Formula & Space group & Theory & Remark & Result \\
\hline
amorphous W52Ta26Si15P7 & - & DFT (r2SCAN) & a learned potential made the glass & harmonic specific heat at 500 K 0.162 J g⁻¹ K⁻¹; harmonic specific heat at 600 K 0.164 J g⁻¹ K⁻¹ \\
(1 0 0)-oriented NdIr$_{4}$B$_{4}$ surface & P4$_{2}$/n & DFT (r2SCAN) & on (100), nearest to Ir & energy of dissociatively adsorbed CH$_{4}$ with adjacent fragments, using the r²SCAN functional 0.00 eV \\
Hf$_{4}$GaC$_{2}$Se & P$\bar{6}$m2 & DFT (PBEsol) & - & frequency of the lowest Γ-point optical mode (negative values denote imaginary frequencies) 64.47 cm^-1; ab-plane electron-phonon resistivity at 300 K 14.61 μΩ cm; phonon-limited resistivity along the c axis at 300 K 32.83 μΩ cm; electron-phonon interaction constant lambda 0.194; electron mean free path at 300 K 15.54 nm \\
KAgThCl$_{6}$ & P$\bar{3}$1c & r²SCAN+rVV10 & - & minimum Th–Cl interatomic distance 2.70 angstrom; minimum Ag–Cl interatomic distance 2.75 angstrom; minimum K–Cl interatomic distance 3.07 angstrom \\
Ca$_{2}$Pd$_{6}$As$_{3}$ & P$\bar{6}$2m & DFT (r2SCAN) & - & V$_{zz}$(Ca) 1.28 ×10²¹ V/m²; Ca-site field-gradient asymmetry parameter 0.00; modulus of the calcium nuclear quadrupole coupling e²Qq/h 1.27 MHz; highest Ca NQR frequency 0.271 MHz; V$_{zz}$(As) 1.83 ×10²¹ V/m²; As-site field-gradient asymmetry parameter 0.81 \\
Sb$_{4}$O$_{5}$F$_{2}$ & P2$_{1}$/c & r²SCAN+rVV10 & - & C$_{11}$ 20.8 GPa; C$_{12}$ 7.0 GPa; C$_{13}$ 18.8 GPa; C$_{22}$ 50.6 GPa; C$_{23}$ 25.2 GPa; C$_{33}$ 109 GPa \\
Mg$_{2}$Ni$_{5}$GaB$_{2}$ & P4/mbm & DFT (r2SCAN) & - & DOS at E$_{F}$ 0.62 per eV per atom \\
Ca2PbO4 & Pbam & DFT (r2SCAN) & - & density 6.04 g/cm³; formation energy with respect to competing phases -41 meV/atom; cohesive energy 4.97 eV per atom \\
Dy3CuSnSe7 & P63, #173 & hybrid DFT (HSE06) & 4f levels left out & theoretical band gap 1.9 eV \\
CsZnAl$_{2}$As$_{3}$ & P4$_{2}$/mmc & DFT (r2SCAN) & - & bulk modulus K 55 GPa \\
Tl$_{2}$TeS$_{8}$ & P$\bar{1}$ & r²SCAN+rVV10 & - & effective electron mass at 17° to the [011] direction 0.58 m_0; effective electron mass at 21° to the [11$\bar{1}$] direction 1.5 m_0; electron mass 21° off the a-axis 2.4 m_0 \\
amorphous Si68Al21Y11 oxide & - & r²SCAN+rVV10 & a learned potential made the glass; this method failed its lab check; its conductivities tend to be low & κ$_{AF}$(100 K) 0.451 W/(m K); κ$_{AF}$(150 K) 0.626 W/(m K); κ$_{AF}$(200 K) 0.749 W/(m K); κ$_{AF}$(250 K) 0.837 W/(m K); κ$_{AF}$(400 K) 0.993 W/(m K); κ$_{AF}$(500 K) 1.05 W/(m K) \\